DFT results

Formula	Symmetry	Theory	Result
orthorhombic ordered ScRuGe0.5Si0.5	No. 31	PET-OMAD-S (machine-learned potential)	unit cell volume (12 atoms) 192.1 Å³
BaSrCoVO6	F-43m	WC	cell volume 450.3 Å³; number of atoms in the cell 40
hexagonal Co3Ge2SiTi3	No. 174	PBE	cell volume (9 atoms) 121.7 Å³; volume per atom 13.52 Å³
KTlZn2As2	P-3m1	r2SCAN-L	unit cell volume 155.6 Å³; number of atoms in the cell 6; volume per atom 25.93 Å³
monoclinic As2Hf4PdTe4	No. 10	r2SCAN	conventional cell volume 262.7 Å³; number of formula units Z 1; volume per atom 23.88 Å³
rhombohedral HfNa8O6	No. 148	r2SCAN	unit-cell volume (hexagonal axes) 570.6 Å³; number of formula units Z 3; volume per atom 12.68 Å³
tetragonal Au4BiGe3Sr2	No. 115	r2SCAN	unit-cell volume (10 atoms) 231.7 Å³
tetragonal Al3AuPd2	No. 123	r2SCAN+rVV10	unit cell volume (Z = 1) 87.95 Å³